Calculated properties

Within PET-OMat-S (machine-learned potential), monoclinic NiP2 is found to have a unit cell volume of 178.8 Å³ and a number of formula units Z of 4.
Within r2SCAN+rVV10, cesium platinum oxide (Cs4PtO4) (C2/m, monoclinic) is found to have a conventional cell volume (Z = 2) of 426.4 Å³.
sodium zinc indium fluoride (Na3Zn4InF12) (Pmc2_1, orthorhombic) was studied in r2SCAN+rVV10, where its unit cell volume equals 480.8 Å³ and its number of atoms in the cell equals 40.
MgTiCuGa (Pmmm) was studied in r2SCAN, where its unit cell volume (Z = 1) equals 61.91 Å³.
Within r2SCAN, Cu2MnSiSe2Te2 (Fmm2) is found to have a unit cell volume (32 atoms) of 777.9 Å³.
Within LDA, Pb2Si2CGe3 (Cmm2, orthorhombic) is found to have a unit cell volume of 357.5 Å³, a number of formula units Z of 2 and a volume per atom of 22.34 Å³.
Si15As16P2S15 (P1) was studied in rev-vdW-DF2, where its unit cell volume (Z = 1) equals 1098 Å³ and its volume per atom equals 22.88 Å³.
TiCo4Cu (F-43m) was studied in MACE-MPA-0 (machine-learned potential), where its cell volume V equals 290.3 Å³ and its number of atoms in the cell equals 24.
Tl2Ag2TiS4 (P42/mcm) was studied in r2SCAN+rVV10, where its unit cell volume equals 444.2 Å³, its number of atoms in the cell equals 18 and its volume per atom equals 24.68 Å³.
intermetallic AgIn (P-6m2, hexagonal) was studied in PBE+D3(BJ), where its volume of the conventional unit cell equals 40.45 Å³, its number of atoms in the cell equals 2 and its volume per atom equals 20.23 Å³.
Within r2SCAN+rVV10, HfZrS6 (Pm) is found to have a unit cell volume of 165.4 Å³ and a number of atoms in the cell of 8.
titanium telluride (Ti2Te) (I4/mmm, tetragonal) was studied in r2SCAN, where its unit cell volume (Z = 2) equals 109.5 Å³.
Within r2SCAN+rVV10, yttrium manganese telluride (YMnTe3) (P-1, triclinic) is found to have a volume of the unit cell (Z = 2) of 347.1 Å³.
Within SevenNet-l3i5 (machine-learned potential), intermetallic Ag2CuNiIn8 (P422, tetragonal) is found to have a volume of the conventional unit cell of 256.9 Å³ and a number of formula units Z of 1.
Ge2Sn3C3 (Pm, monoclinic) was studied in PBEsol, where its unit cell volume equals 141.3 Å³, its number of atoms in the cell equals 8 and its volume per atom equals 17.66 Å³.
Within r2SCAN, intermetallic Ti2Au2AlIn (P-4m2, tetragonal) is found to have a cell volume (6 atoms) of 117.9 Å³.
Be2Cd2SnPb3As8 (C2, monoclinic) was studied in PET-OMAD-S (machine-learned potential), where its unit cell volume (Z = 2) equals 821.0 Å³.
intermetallic Mo2CoAl3 (P6_3/mmc, hexagonal) was studied in r2SCAN, where its cell volume equals 163.9 Å³ and its number of atoms in the cell equals 12.
Nb2SiTe4 (P-1) was studied in r2SCAN+rVV10, where its unit cell volume equals 361.9 Å³, its number of formula units Z equals 2 and its volume per atom equals 25.85 Å³.
Within r2SCAN+rVV10, rubidium dysprosium bismuth selenide (Rb2DyBiSe4) (P2/m, monoclinic) is found to have a conventional cell volume of 246.6 Å³, a number of atoms in the cell of 8 and a volume per atom of 30.82 Å³.
Within SCAN, rock-salt SnSe (Fm-3m) is found to have a volume of the conventional unit cell of 216.1 Å³ and a number of atoms in the cell of 8.
Within r2SCAN, CuAuAl4 (I41/amd) is found to have a unit cell volume of 406.1 Å³ and a number of atoms in the cell of 24.
Pb2STe (P4/mmm, tetragonal) was studied in MACE-MPA-0 (machine-learned potential), where its unit-cell volume equals 127.0 Å³ and its number of formula units Z equals 1.
cesium lead hydride (CsPbH) (P2_1/m, monoclinic) was studied in PET-MAD-S 1.6 (machine-learned potential), where its unit cell volume equals 215.5 Å³ and its number of atoms in the cell equals 6.